First-principles data

Task: estimate the r²SCAN result for Hf2Si (P-62m, hexagonal).
Answer: volume of the conventional unit cell (Z = 3) 169.8 Å³ and volume per atom 18.86 Å³

Q: What does HSE06 give for BaMgGe (Pnma, orthorhombic)?
A: The volume of the conventional unit cell (Z = 4) is 341.5 Å³.

Task: estimate the r²SCAN result for Ba2HfPdO6 (Fm-3m, cubic).
Answer: volume of the conventional unit cell 545.0 Å³ and number of formula units Z 4

Task: estimate the r²SCAN result for BAl3N2As2 (Cmm2, orthorhombic).
Answer: volume of the conventional unit cell 219.8 Å³ and number of formula units Z 2

Task: estimate the PET-OMat-S (machine-learned potential) result for Fe6In5Pb (Immm, orthorhombic).
Answer: volume of the conventional unit cell 443.8 Å³ and number of formula units Z 2

Task: estimate the HSE06 result for Ba2NCl (R-3m, rhombohedral).
Answer: volume of the conventional unit cell (hexagonal axes, Z = 3) 332.5 Å³ and volume per atom 27.71 Å³

Q: What does rVV10 give for LiOH (P4/nmm)?
A: The volume of the conventional unit cell (Z = 2) is 52.86 Å³.

Q: What does MS2 give for NbGe (F-43m, cubic)?
A: The volume of the conventional unit cell (Z = 4) is 194.5 Å³.

Q: What does r²SCAN give for Li3ReH8 (I-42m, tetragonal)?
A: The volume of the conventional unit cell is 183.1 Å³ and the number of atoms in the cell is 24.

Task: estimate the SG4 result for Cu2ZrS3 (C2/m, monoclinic).
Answer: volume of the conventional unit cell 431.5 Å³, number of formula units Z 4 and volume per atom 17.98 Å³

Q: What does PBEsol give for MoAlSb (I4mm)?
A: The volume of the conventional unit cell (Z = 2) is 101.0 Å³ and the volume per atom is 16.83 Å³.

Task: estimate the r2SCAN+rVV10 result for LiGe3As3 (R3m, rhombohedral).
Answer: volume of the conventional unit cell (hexagonal axes) 421.5 Å³ and number of atoms in the cell 21

Q: What does PBE give for ZrGa (I41/amd)?
A: The volume of the conventional unit cell (16 atoms) is 310.9 Å³ and the volume per atom is 19.43 Å³.

Q: What does r²SCAN give for ZrNi6Si4 (P-6m2, hexagonal)?
A: The volume of the conventional unit cell (11 atoms) is 132.3 Å³.

Task: estimate the PBE result for LaMnO3 (Pm-3m, cubic).
Answer: volume of the conventional unit cell 59.44 Å³, number of formula units Z 1 and volume per atom 11.89 Å³

Q: What does SevenNet-l3i5 (machine-learned potential) give for NbCo6Mo (P4/mmm, tetragonal)?
A: The volume of the conventional unit cell (Z = 1) is 96.29 Å³ and the volume per atom is 12.04 Å³.